| formula | Sommerfeld coefficient [mJ/(mol K²)], experimental |
|---|---|
| Cu (low-temperature limit) | 0.7 |
| YbAl2 | 17.01 |
| Pd | 9.5 |
| Ag | 0.641 |
| U2PtC2 | 150 |
| CeNi5 (P6/mmm, CaCu5 type) | 40.02 |
| UCo2Zn20 | 350 |
| Mg | 1.26 |
| LaNi5 (polycrystal) | 36.48 |
| YAl2Si2 (P-3m1, polycrystal, CaAl2Si2 type, trace of Al impurity) | 5.9 |
| FeSe (normal state, fit to 9 T data below 10 K) | 6.84 |
| K | 2.11 |
| SrPt4Ge12 (filled skutterudite) | 41 |
| TiBe2 (zero field, at 0 K) | 56.31 |
| TiBe1.94O0.06 (fit with spin-fluctuation T^2 lnT term) | 37.89 |
| RbOs2O6 (Fd-3m, β-pyrochlore, approximate) | 39.96 |
| CeNi2 (Laves, extrapolated from above 6.2 K anomaly) | 30 |
| CeAl3 (approximate, low-temperature limit) | 1500 |
| Rh0.17Cu0.83 | 1.2 |
| LaORuP (P4/nmm, ZrCuSiAs type) | 3.9 |
| W | 1 |
| MoC0.42 (β-Mo2C, hexagonal L3', carbon disordered) | 2.94 |
| CeSi1.90 (from paramagnon fit) | 184.61 |
| Ti0.1V0.9 (Im-3m, bcc) | 10.2 |
| In | 1.6 |
| Y5Si3 | 22.16 |
| YFe2Ge2 (I4/mmm, ThCr2Si2 type) | 100 |
| UPdIn | 279.9 |
| ZrC (Fm-3m, B1 (NaCl type)) | 0.75 |
| NdGa2 | 150 |
| NdOs4As12 | 124.9 |
| Ti0.85Mo0.15 (quenched, nominal composition) | 7.3 |